DFT results

With PET-OMat-S (machine-learned potential), we obtain for MnFe2 (P-3m1, #164) a unit cell volume of 32.95 Å³, a number of formula units Z of 1 and a volume per atom of 10.98 Å³.
With PBEsol, we obtain for hexagonal Mg2Ni a unit cell volume (Z = 6) of 299.4 Å³.
Calculations on ScTaS6 (Pm, #6) with LDA yield a unit cell volume (Z = 1) of 145.6 Å³ and a volume per atom of 18.20 Å³.
With r2SCAN+rVV10, we obtain for KMoO2N (Pbcm, #57) a unit cell volume of 332.8 Å³ and a number of formula units Z of 4.
With MS2, we obtain for SrCu2O2 (I41/amd, #141) a unit cell volume of 291.4 Å³, a number of atoms in the cell of 20 and a volume per atom of 14.57 Å³.
Calculations on B2 ScAg with PBEsol yield a unit cell volume of 38.72 Å³ and a number of formula units Z of 1.
Calculations on Ti4Si3Ge (P2/m, #10) with PBEsol yield a unit cell volume of 116.7 Å³, a number of formula units Z of 1 and a volume per atom of 14.59 Å³.
Calculations on Ti2Co3IrIn2 (Pn-3m, #224) with PBEsol yield a unit cell volume (Z = 2) of 225.9 Å³.
Calculations on Al3NPAs (Imm2) with PET-OMat-S (machine-learned potential) yield a unit cell volume of 209.4 Å³ and a number of atoms in the cell of 12.
With SevenNet-0 (machine-learned potential), we obtain for Bi2O2Te (I4/mmm) a unit cell volume (10 atoms) of 207.6 Å³.
Calculations on Al2Se3 (Cc, #9) with r²SCAN yield a unit cell volume of 507.2 Å³ and a number of atoms in the cell of 20.
Calculations on Zr2NbSi2 (C2/m) with r²SCAN yield a unit cell volume (20 atoms) of 366.6 Å³.
With HSE06, we obtain for Ag2ZrTeO6 (R-3, #148) a unit cell volume (hexagonal axes, 30 atoms) of 368.1 Å³.
With r²SCAN, we obtain for AgCu2TaTe2Se2 (Cmm2, #35) a unit cell volume of 427.8 Å³ and a number of formula units Z of 2.
With PET-OMAD-S (machine-learned potential), we obtain for Cd2AsP3 (C2) a unit cell volume of 269.3 Å³ and a number of formula units Z of 2.
With rev-vdW-DF2, we obtain for K2PbBi2 (Ibam, #72) a unit cell volume (Z = 4) of 887.6 Å³ and a volume per atom of 44.38 Å³.